First-principles data

- rhombohedral BiRuFe2O6 in R3: DFT (PBEsol) cell volume V (hexagonal axes) 340.3 Å³, number of formula units Z 3, volume per atom 11.34 Å³
- rhombohedral Sc3Pd4In in R-3m: DFT (r2SCAN) volume of the unit cell (hexagonal axes, Z = 3) 423.8 Å³, volume per atom 17.66 Å³
- cubic Pb4PdSe4 in P-43m: r2SCAN+rVV10 conventional cell volume 246.8 Å³, number of atoms in the cell 9
- rhombohedral Ba2CrRuO6 in R-3m: r2SCAN+U unit cell volume (hexagonal axes) 798.0 Å³, number of atoms in the cell 60
- rhombohedral Cd3HgSb4P4 in R3m: DFT (PBEsol) cell volume (hexagonal axes) 815.1 Å³, number of formula units Z 3
- tetragonal CdZnS2 in P-4m2: DFT (r2SCAN) cell volume V 89.39 Å³, number of atoms in the cell 4, volume per atom 22.35 Å³
- rhombohedral NbTi3C4 in R-3m: GFN1-xTB (tight binding) volume of the unit cell (hexagonal axes) 224.9 Å³, number of atoms in the cell 24
- tetragonal Nb5Sb4 in I4/m: DFT (r2SCAN) unit-cell volume (18 atoms) 386.3 Å³
- tetragonal MgHfN2 in I4_1/amd: hybrid DFT (HSE06) unit-cell volume (16 atoms) 178.4 Å³
- tetragonal HfAg in P4/nmm: MS2 conventional cell volume (Z = 2) 75.24 Å³
- rhombohedral ScZr2Ru4Ga in R-3m: DFT (r2SCAN) unit cell volume (hexagonal axes, Z = 3) 384.7 Å³
- rhombohedral BaGeF6 (barium hexafluorogermanate) in R-3: DFT (r2SCAN) unit cell volume (hexagonal axes, Z = 3) 327.4 Å³